DFT results

At the r2SCAN level, Nb2Ta2Pb3O13 (No. 51) shows a volume of the unit cell of 591.2 Å³, a number of atoms in the cell of 40 and a volume per atom of 14.78 Å³.